First-principles data

Formula & Space group & Method & Result \\
\hline
NaGaS2 & I-42d, No. 122 & r2SCAN & unit cell volume 363.8 Å³; number of formula units Z 4 \\
Li2Ag5 & C2/m, No. 12 & PBE & unit cell volume 238.2 Å³; number of formula units Z 2; volume per atom 17.01 Å³ \\
ThFe2Ge2 & I4/mmm, No. 139 & r2SCAN & volume of the conventional unit cell (10 atoms) 165.3 Å³ \\
germanium monotelluride & P63/mmc, No. 194 & PBEsol & conventional cell volume 129.3 Å³; number of formula units Z 2 \\
Rb7I5 & R3m & rev-vdW-DF2 & unit cell volume (hexagonal axes, 36 atoms) 2357 Å³; volume per atom 65.46 Å³ \\
CuInSbO4 & Imma, No. 74 & PBEsol & conventional cell volume 375.5 Å³; number of formula units Z 4 \\
cubic zirconium monocarbide & - & r2SCAN & unit cell volume 104.6 Å³; number of formula units Z 4 \\
antifluorite Na2S & Fm-3m & r²SCAN+rVV10 & volume of the conventional unit cell 272.6 Å³; number of atoms in the cell 12 \\
Cu2InSb & Pmc21, No. 26 & MACE-MPA-0 (machine-learned potential) & cell volume (Z = 2) 150.7 Å³; volume per atom 18.84 Å³ \\
CoTe7Se8O32 & P1 & r2SCAN & unit cell volume 746.4 Å³; number of formula units Z 1; volume per atom 15.55 Å³ \\
rhombohedral LaAlO3 & R-3c & PBEsol & cell volume V (hexagonal axes, Z = 6) 324.9 Å³ \\
antifluorite lithia & - & PBEsol & volume of the conventional unit cell 95.77 Å³; number of formula units Z 4 \\